Crystal; Space group; observed; Method; Result
tetragonal Li₂VF₆; P4₂/mnm; -; HSE06; "ε_inf 2.35; real part of the refractive index 1.53; optical anisotropy Δn 0.015; normal-incidence reflectivity from ε∞ 0.044; αel 6.90 Å³ per formula unit"
monoclinic RbAuCl₄; C2/c; refractive index 1.758 (at 589 nm, middle principal value); r2SCAN and r2SCAN+rVV10; "ε_inf 3.38; ε0 − ε∞ 1.73; real part of the refractive index 1.84; optical anisotropy Δn 0.138; normal-incidence reflectivity from ε∞ 0.087; αel 17.8 Å³ per formula unit"
TlNbOBr4; C2; -; r2SCAN and r2SCAN+rVV10; "ε_inf 5.22; ε0 − ε∞ 8.59; real part of the refractive index 2.28; optical anisotropy Δn 0.344; normal-incidence reflectivity from ε∞ 0.153; αel 26.4 Å³ per formula unit"
orthorhombic KMnCl₃; Pnma; -; r2SCAN+U and HSE06; "ε_inf 2.95; ε0 − ε∞ 6.10; real part of the refractive index 1.72; optical anisotropy Δn 0.006; normal-incidence reflectivity from ε∞ 0.070; αel 11.7 Å³ per formula unit"
Zn(AsF6)F; Imma; -; HSE06; "ε_inf 1.93; real part of the refractive index 1.39; optical anisotropy Δn 0.030; normal-incidence reflectivity from ε∞ 0.027; αel 7.18 Å³ per formula unit"
C8H11NO7; P-1; -; r2SCAN and r2SCAN+rVV10; "ε_inf 2.82; ε0 − ε∞ 2.99; real part of the refractive index 1.68; optical anisotropy Δn 0.365; normal-incidence reflectivity from ε∞ 0.064; αel 19.9 Å³ per formula unit"
triclinic ZnGa₂TeSe₃; P1; -; r2SCAN and r2SCAN+rVV10; "ε_inf 7.42; ε0 − ε∞ 2.94; real part of the refractive index 2.72; optical anisotropy Δn 0.060; normal-incidence reflectivity from ε∞ 0.214; αel 28.9 Å³ per formula unit"
orthorhombic BaSnOTe; Pnma; -; HSE06; "ε_inf 8.92; real part of the refractive index 2.99; optical anisotropy Δn 1.050; normal-incidence reflectivity from ε∞ 0.248; αel 19.3 Å³ per formula unit"